When Cs4CeO4 (C2/m) is calculated with r2SCAN+rVV10, the mean electron mass is 20.00 m_e. When CaMgSn2Se4 (P2/m) is calculated with r2SCAN+rVV10, the mean electron mass is 0.28 m_e. We ran DFT (r2SCAN) on monoclinic Cd2MgZn3O6 (Cm) and found that its mean electron mass is 0.19 m_e. We ran r2SCAN+rVV10 on C4H18Cl4MnN8O4 (P21/c) and found that its mean electron mass is 5.50 m_e.